1. NaFe2As2 [I4/mmm]: r²SCAN atomic volume 19.4 Å3/atom
2. Gd2Al3Si [R-3m]: r²SCAN atomic volume 19.6 Å3/atom